At the AM05 level, Sc₂ZrTiAg₈ (I4/mmm) (remark: another spin order may be lower) shows a total spin moment of 0.75 μB/formula unit.
According to r2SCAN+U, K₃CuO₃ (P4₂/mnm) has a total spin moment of 0.00 μB/formula unit.
According to DFT-r2SCAN, Sr₂B₂O₅ (C2/c) has a total spin moment of 0.00 μB/formula unit.
According to r2SCAN+rVV10, ZnPdSeO₆ (P3̄1c) has a total spin moment of 0.00 μB/formula unit.